Simulation summary

IrPtSi2(100) (Pmn2_1), film thickness 7.1 Å | r2SCAN | nearest-neighbor distance averaged over all atoms 2.337 Å | film thickness t from the outermost nuclear positions 5.221 Å | smallest interatomic separation 2.296 Å
ordered SnS0.5Se0.5(11-20) (R-3m), film thickness 8.3 Å | PBEsol | nearest-neighbor distance averaged over all atoms 2.668 Å | film thickness t from the outermost nuclear positions 6.352 Å | smallest interatomic separation 2.631 Å
B20 NiSi (P213), (001) surface, 4.5 Å film | PBE | nearest-neighbor distance averaged over all atoms 2.300 Å | film thickness t from the outermost nuclear positions 2.853 Å | smallest interatomic separation 2.282 Å
WMoB (P3m1), on the lattice of WMoC | PBEsol | nearest-neighbor distance averaged over all atoms 2.135 Å | ⟨d_NN⟩ (B site, 6-fold coordination) 2.138 Å
NaYS2 (R-3m), at the lattice parameters of NaInS2 | PBEsol | nearest-neighbor distance averaged over all atoms 2.717 Å | ⟨d_NN⟩ (Y site, 6-fold coordination) 2.683 Å
ordered Mg0.5Cd0.5Te(11-20) (P3m1), film thickness 9.2 Å | PBEsol | nearest-neighbor distance averaged over all atoms 2.746 Å | film thickness t from the outermost nuclear positions 7.301 Å | smallest interatomic separation 2.722 Å
Mg2ZnO3(10-10) (P-3m1), film thickness 5.2 Å | PBEsol | nearest-neighbor distance averaged over all atoms 1.960 Å | film thickness t from the outermost nuclear positions 4.426 Å | smallest interatomic separation 1.895 Å
AlBN2 (R3m), +3% biaxial (0001) strain at constant perpendicular cell length | PBEsol | nearest-neighbor distance averaged over all atoms 1.675 Å | shortest N nearest-neighbour distance 1.522 Å | longest N bond length in the first coordination shell 1.897 Å